crystal & symmetry & functional & result \\
\hline
Rb₃USe₄ & P2/c & r²SCAN+rVV10 & mean Bader atomic volume of rubidium 29.8 Å3; mean Bader atomic volume of uranium 20.3 Å3; mean Bader atomic volume of selenium 41.4 Å3 \\
LaY2Se4 & Cmcm & r²SCAN+rVV10 & mean Bader atomic volume of lanthanum 22.7 Å3; mean Bader atomic volume of yttrium 15.4 Å3; mean Bader atomic volume of selenium 33.6 Å3 \\
WPd₆Zn & P4/mmm & r2SCAN & mean Bader atomic volume of tungsten 13.7 Å3; mean Bader atomic volume of palladium 15.4 Å3; mean Bader atomic volume of zinc 11.7 Å3 \\
Fe₆ZnGe₆ & P6/mmm & r2SCAN & mean Bader atomic volume of iron 11.3 Å3; mean Bader atomic volume of zinc 13.3 Å3; mean Bader atomic volume of germanium 16.5 Å3 \\
Mg₂AgAuGa & P2₁/m & r2SCAN & mean Bader atomic volume of magnesium 6.6 Å3; mean Bader atomic volume of silver 26.2 Å3; mean Bader atomic volume of gold 33.3 Å3; mean Bader atomic volume of gallium 18.5 Å3 \\
Mg₄MnRh₅ & P4/mmm & r2SCAN & mean Bader atomic volume of magnesium 5.1 Å3; mean Bader atomic volume of manganese 10.6 Å3; mean Bader atomic volume of rhodium 22.9 Å3 \\
Na₂MnCl₄ & Pbam & r²SCAN+U & mean Bader atomic volume of sodium 9.6 Å3; mean Bader atomic volume of manganese 11.5 Å3; mean Bader atomic volume of chlorine 31.4 Å3 \\
ordered Mg₁.₅Zn₄.₅Al & Immm & r2SCAN & mean Bader atomic volume of magnesium 6.9 Å3; mean Bader atomic volume of zinc 20.4 Å3; mean Bader atomic volume of aluminum 13.6 Å3 \\
C₁₀H₁₁ClN₂O₂S & P1̄ & r²SCAN+rVV10 & mean Bader atomic volume of carbon 8.9 Å3; mean Bader atomic volume of hydrogen 5.8 Å3; mean Bader atomic volume of oxygen 15.8 Å3; mean Bader atomic volume of nitrogen 13.6 Å3; mean Bader atomic volume of sulfur 31.3 Å3; mean Bader atomic volume of chlorine 30.0 Å3 \\
YPd₇Si₂ & I4/mmm & r2SCAN & mean Bader atomic volume of yttrium 13.2 Å3; mean Bader atomic volume of palladium 18.1 Å3; mean Bader atomic volume of silicon 10.4 Å3 \\
Fe₆Rh₃N & R3̄m & r2SCAN & mean Bader atomic volume of iron 10.7 Å3; mean Bader atomic volume of rhodium 16.4 Å3; mean Bader atomic volume of nitrogen 8.8 Å3 \\
VAuGa & C2/m & r2SCAN & mean Bader atomic volume of vanadium 11.6 Å3; mean Bader atomic volume of gold 21.3 Å3; mean Bader atomic volume of gallium 14.2 Å3 \\